NiPdF6 [R-3] by r2SCAN+U (remark: without scattering by spins) → a-axis lattice thermal conductivity κ_lat at 300 K (r2SCAN+U, phonon BTE) 11.11 W/(m·K), b-axis κ_L at 300 K from the phonon BTE with r2SCAN+U 11.11 W/(m·K), κ_L along c at 300 K (r2SCAN+U, phonon BTE) 15.81 W/(m·K), phonon thermal conductivity κ_ph in the direction where it is highest, from the Boltzmann equation with r2SCAN+U at 300 K 15.81 W/(m·K), r2SCAN+U BTE mean phonon thermal conductivity at 300 K neglecting phonon-isotope scattering 12.78 W/(m·K)